MgZn2O3 (Imm2); r2SCAN; total magnetic moment per formula unit 0.00 μB
KRu2Ge2 (I4/mmm); r2SCAN; net magnetic moment 0.00 μB per formula unit
RbVMoO6 (P1); r2SCAN; net magnetisation 0.00 μB per formula unit
PrSmO2Te (P4/nmm); r2SCAN (remark: 4f moments left out); magnetic moment 0.00 μB per formula unit
AsI3 (R-3); HSE06+D3; total magnetic moment per formula unit 0.00 μB
La2CdZnTi2O9 (P2_1/c); HSE06; magnetic moment 0.00 μB/formula unit
V6Rh7Bi7 (P1); r2SCAN+rVV10; total magnetic moment 0.00 μB/formula unit
KCdB3O6 (C2/c); r2SCAN; magnetic moment per formula unit 0.00 μB
LaCoZn3 (Pm-3m); WC; net moment 0.00 μB/formula unit
BiSi2Se6 (P2_1); r2SCAN+rVV10; net moment per formula unit 0.00 μB
Ba3Ir7O18 (R-3m); r2SCAN (remark: the magnetic order is undecided); total magnetic moment per formula unit 3.00 μB
dhcp iron(I) hydride; r2SCAN+rVV10; net magnetic moment 2.57 μB per formula unit
nickelous fluoride (R-3m); PBE; net moment per formula unit 2.00 μB
HfCo4Pd (F-43m); r2SCAN; total spin moment per formula unit 6.33 μB
Cs4Cd6OS7 (P1); r2SCANh; magnetic moment 0.00 μB per formula unit
SrV10O15 (Cmce); PBEsol+SOC (remark: other calculations of this phase find no net moment); net magnetisation 6.00 μB per formula unit
PbLaAlTiO6 (R3); r2SCAN; net magnetic moment 0.00 μB/formula unit
Co3BeSi4 (R3m); r2SCAN; total magnetic moment per formula unit 0.00 μB
Ca2ZrWO6 (P2_1/c); r2SCAN+U; total spin moment 0.00 μB/formula unit
FeAsO3 (Pnma); r2SCAN+U; total magnetic moment per formula unit 0.00 μB
Li2Pd2Bi (R-3m); r2SCAN; total magnetic moment 0.00 μB/formula unit
Sc2ZnN (Cmcm); PBEsol; total spin moment per formula unit 0.00 μB
Hf2FeAl (P4/mmm); r2SCAN; total spin moment 0.00 μB per formula unit
Na4Mn3Si2O9 (P-62m); r2SCAN+U; magnetic moment 0.00 μB per formula unit
Sc2Co3Ga (P63/mmc); PBEsol (remark: doubtful: it relaxed to a cell whose proportions differ from the given one's by over 8%); magnetic moment 0.28 μB/formula unit
MnCo5Ga2 (P4/mmm); r2SCAN; magnetic moment 10.23 μB per formula unit
HfZr2Fe9 (R-3m); r2SCAN; magnetic moment 18.02 μB per formula unit
SrGa2O4 (P21); r2SCAN; magnetic moment 0.00 μB/formula unit
hexagonal MnNiSi; PBEsol (remark: other calculations of this phase find no net moment); net moment 2.33 μB/formula unit
CsNdMnS3 (Cmcm); r2SCAN+rVV10 (remark: 4f moments left out); magnetic moment 0.00 μB per formula unit
GaCrTiO6 (P42nm); r2SCAN+U; total spin moment per formula unit 1.00 μB
Cu2InAlS4 (I-42m); HSE06; total spin moment 0.00 μB/formula unit